compound, symmetry, functional, bulk modulus [GPa]
ZrZnPbAl, Pmmm, PET-OMat-S (machine-learned potential), 78
CuSi₂P₃, Imm2, r²SCAN, 106
ZrPdCuAl, F-43m, r²SCAN, 152
LaBi₃Ni₄O₁₂, P1, r²SCAN+U, 136
Pd₆BBi₂, Fm-3m, r²SCAN, 132
Zr₄Rh₃Ir, I4/mmm, r²SCAN, 171
CdCl2-type CdBr₂, -, r²SCAN+rVV10, 22
BaYAgTe2Se, C2/m, r²SCAN+rVV10, 42
Ti₂FeNiPt₂Ga₂, P-4m2, r²SCAN, 188
InGa₂Sn, P4/mmm, r²SCAN, 51
La2MgN2, I4/mmm, r²SCAN, 92
Y₄BTe₃, Cmmm, r²SCAN+rVV10, 68
Cu₂CdSnTe₃Se, Cm, r²SCAN+rVV10, 54
ScZr₂In, I4/mmm, GGA-PBEsol, 91
WFe4Al, F-43m, r²SCAN, 174
Co₄RhGa₅, P4/mmm, r²SCAN, 191
Zr(TeO₃)₂, P2₁/c, r²SCAN+rVV10, 44
CsAg₃Se₂, C2/m, r²SCAN+rVV10, 36
Ba₂SrY₂Cu₂PtO₁₀, C2/m, r²SCAN+U, 116
Ba₂RhTaO₆, Fm-3m, r²SCAN, 178
Cu3Sn4, C2/m, r²SCAN, 80
Cd₂ZnSe₃, Imm2, r²SCAN+rVV10, 58
ScNiGa2, Cmcm, r²SCAN, 119
ZrNbSe4, P2/m, r²SCAN+rVV10, 39